DFT results

Crystal & Symmetry & System & Functional & Remark & Result \\
\hline
TaCaSbO$_{6}$ & P$\bar{3}$1c & - & r²SCAN & - & elastic modulus c$_{11}$ 259 GPa; elastic modulus c$_{12}$ 126 GPa; elastic modulus c$_{13}$ 57.8 GPa; elastic modulus c$_{33}$ 110 GPa; elastic modulus c$_{44}$ 44.2 GPa; elastic modulus c$_{15}$ 11.5 GPa \\
film of B2 NdCd (110) on orthorhombic KAs (001) & - & - & r2SCAN+rVV10 with HSE06 band edges & this method failed a lab check: a barrier's change between two metals on one substrate; 4f levels left out & electron Schottky barrier 0.67 eV; hole Schottky barrier 0.68 eV \\
VCrCo2 & P4/mmm & - & r²SCAN & - & shear modulus of elasticity 106 GPa; Young's modulus E 271 GPa; ν 0.27; crystallographic density D$_{x}$ 7.76 g cm⁻³; B 200 GPa; universal anisotropy index A^U 0.83 \\
MoTe$_{2}$ monolayer supported on Nb (110) & - & - & r2SCAN+rVV10 with HSE06 band edges & this method failed a lab check: a barrier's change between two contacts, against spectra & electron Schottky barrier 0.631 eV; hole Schottky barrier 0.745 eV \\
AgLaTeS & R$\bar{3}$m & (10$\bar{1}$4)-oriented surface, AgS-terminated, with LaTe beneath, from the bulk band edges & r2SCAN+rVV10 & - & E$_{vac}$ − E$_{VBM}$ 5.10 eV \\
AlPt$_{3}$RbO$_{8}$ & Cm & - & r²SCAN & - & energy above hull (E$_{hull}$) 0.0 meV atom⁻¹; cohesive energy E$_{c}$ 4.72 eV atom⁻¹; crystallographic density D$_{x}$ 8.87 g cm⁻³; ΔE$_{f}$ with SOC -1.348 eV atom⁻¹ \\
MnMgS$_{2}$ & Pmn2$_{1}$ & - & r2SCAN+rVV10, with HSE06's ε∞ & - & max. Gamma-point phonon frequency (incl. LO/TO splitting) 428 cm⁻¹ \\
BaIrGa6 & P4/mmm & (001) surface & r²SCAN & - & WF 2.24 eV \\
Gd$_{7}$O$_{12}$ & R$\bar{3}$ & T = 300 K & r²SCAN & - & force from third-order IFCs as % of that from second-order IFCs at classical thermal displacements 20; percent of heat-carrying phonon scattering due to four-phonon processes 3; wave-like tunneling share of κ$_{L}$ in percent 14 \\
Rh$_{6}$Ni$_{5}$V & Immm & - & r²SCAN & - & g(E$_{F}$) 0.98 per eV per atom \\
YbHgSn & P63mc & - & r²SCAN & - & free-carrier plasma energy without interband screening 2.24 eV; smallest principal Drude plasma energy ħω_p 1.53 eV; α$_{s}$ (opaque sample) 45 %; daylight transmittance of a 10 nm film 11 %; mean imaginary dielectric constant ε₂ due to interband transitions at wavelengths of 800 to 2500 nm 25 \\
Mg(ClO$_{4}$)$_{2}$·2H$_{2}$O & C2/m & - & r2SCAN+rVV10 & - & NN H–O separation 0.97 angstrom; NN Cl–O separation 1.43 angstrom; NN Mg–O separation 2.01 angstrom \\
Bi$_{2}$Ag$_{2}$Ba & P2$_{1}$/m & - & r2SCAN+rVV10 & - & Fermi-level density of states g(E$_{F}$) in the presence of SOC 0.34 per eV per atom \\
MgYbSi & Pnma & - & GGA-PBEsol & - & DOS within ~0.4 eV of E$_{F}$ 4.786 states/eV per atom \\
Al$_{2}$Mg$_{3}$N$_{4}$ & C2/c & - & r2SCANh & - & V/N 10.7 Å3/atom \\
ScPbNaCl$_{6}$ & P$\bar{3}$1c & - & r2SCAN+rVV10 & - & hole eff. mass (ab plane) 2.8 m₀; effective mass of holes in the c direction 8.9 m₀ \\